Formula, Symmetry, System, measured, Functional, Remark, Result
Li5Fe3Ti2O10, #2, -, -, r2SCAN+U, -, V/N 9 Å^3/atom
RhPdPt, Pmmn, -, -, DFT-r2SCAN, -, Im ε_inter at ħω = 3 eV 12; Im ε_inter at ħω = 5 eV 4.0
TaRh5, #65, -, -, DFT-PBEsol, -, elastic-constant Debye temperature TD 467.0 K
Sr2Ca2Sb2S, #139, -, -, DFT-PBEsol, doubtful, static dielectric constant ε0 33
CsTmCdTe3, #63, -, band gap = 2.01 eV (orthorhombic), vdW-DF3-opt2, 4f levels left out, theoretical energy band gap 1.4 eV
C12H17ClN3O6, Fdd2, -, -, r2SCAN+rVV10, -, shortest H–N distance 1.02 Å; shortest C–H distance 1.08 Å; shortest O–N distance 1.26 Å; shortest C–N distance 1.34 Å; smallest carbon–carbon separation d_min 1.37 Å; shortest O–Cl distance 1.44 Å
Sn2S3, P21/m, at 300 K, -, r2SCAN+rVV10, -, "κph 2.4 W m⁻¹ K⁻¹; isotopically pure κph 2.4 W m⁻¹ K⁻¹; phonon thermal conductivity κph in grains of size 100 nm 1.7 W m⁻¹ K⁻¹; phononic thermal diffusivity 1.5 mm²/s; CV 1.59 MJ/(m³ K); anharmonic linewidth/frequency (heat-capacity-weighted, %) 3.1"
Ba2Ca2OSe2F2, #139, -, -, DFT-r2SCAN, -, mean Bader charge on barium atoms 1.61 e; mean Bader charge on calcium atoms 1.47 e; mean Bader charge on oxygen atoms -1.51 e; mean Bader charge on selenium atoms -1.47 e; mean Bader charge on fluorine atoms -0.86 e